First-principles data

- monoclinic gallium boride (Ga2B) (space group C2/m, No. 12): r2SCAN total magnetization 0.00 μB per formula unit
- Cu2MnGeSe4 (space group I-42m): vdW-DF2 (remark: other calculations of this phase find no net moment) total magnetization 4.30 μB per formula unit
- tetragonal BaRu2GeAs (space group I4mm, No. 107): r2SCAN total magnetization 0.00 μB per formula unit
- trigonal V2S3Te (space group P3m1, No. 156): PBE+D3(BJ) (remark: another spin order may be lower) total magnetization 1.54 μB per formula unit
- monoclinic Ni(OH)3·H2O (space group Pc, No. 7): r2SCAN+U+rVV10 total magnetization 1.0 μB per formula unit
- La2Sc2Pb2C (space group I4/mmm): LDA total magnetization 0.00 μB per formula unit
- tetragonal Ti-Cr-Mo compound Ti2CrMo (space group P4/mmm, No. 123): HSE06 (remark: another spin order may be lower) total magnetization 3.05 μB per formula unit
- chalcopyrite CuGaSe2: r2SCAN+rVV10 total magnetization 0.00 μB per formula unit
- rhombohedral Ba2GeC3H2 (space group R-3m, No. 166): r2SCAN total magnetization 0.00 μB per formula unit
- corundum V2O3 (space group R-3c): PBEsol+SOC (remark: other calculations of this phase find no net moment) total magnetization 2.17 μB per formula unit
- tetragonal manganese cobalt fluoride (Mn3CoF8) (space group P-4, No. 81): PBE+U total magnetization 0.00 μB per formula unit
- monoclinic copper chromium oxide (CuCr2O7) (space group P21, No. 4): r2SCAN+U total magnetization 1.0 μB per formula unit
- HgTe4 (space group P3121): r2SCAN+rVV10 total magnetization 0.00 μB per formula unit
- SrBaZrVO6 (space group F-43m): LDA (remark: another spin order may be lower) total magnetization 0.93 μB per formula unit
- tetragonal Zr-Ni-Au compound ZrNiAu (space group I4mm, No. 107): r2SCAN total magnetization 0.00 μB per formula unit
- BaLa3Ru (space group Amm2): r2SCAN total magnetization 0.49 μB per formula unit
- orthorhombic Ni-In-Pb compound Ni6InPb (space group Pmm2, No. 25): PBE total magnetization 0.00 μB per formula unit
- K2HgF2 (space group P4/nmm): r2SCAN total magnetization 0.00 μB per formula unit
- tetragonal Hf-Ti-Al compound Hf2TiAl (space group I4/mmm, No. 139): r2SCAN (remark: the magnetic order is undecided) total magnetization 0.00 μB per formula unit
- trigonal TiBCl (space group P-3m1, No. 164): r2SCAN+rVV10 total magnetization 0.00 μB per formula unit
- hexagonal Ti4SiN3 (space group P63/mmc, No. 194): r2SCAN total magnetization 0.00 μB per formula unit
- Ca2FePbO6 (space group I4/m): LDA (remark: not the ground state) total magnetization 2.18 μB per formula unit
- orthorhombic Na4P2Se6 (space group Cmce, No. 64): r2SCAN+rVV10 total magnetization 0.00 μB per formula unit
- monoclinic Sr4PNI2 (space group P2/m, No. 10): r2SCAN+rVV10 total magnetization 0.00 μB per formula unit